Mn3GaVSe8 (R3m) (+1% biaxial strain in the (0001) plane) was studied in DFT (LDA), where its net magnetic moment μ equals 0.40 Bohr magnetons per atom.